Calculated properties

## beryllium peroxide (#205)
r2SCAN+D3(BJ)-ATM results
lowest optical phonon at the zone centre (negative if imaginary): 360.8 cm⁻¹
mean electronic relative permittivity: 3.542
long-wavelength refractive index (mean over directions): 1.882
birefringence (extraordinary less ordinary index): 0.000

## CdMgPbTe4Zn (#10), lattice fixed to that of MgPbCdSnTe4
r2SCAN results
lowest optical phonon at the zone centre (negative if imaginary): -94.11 cm⁻¹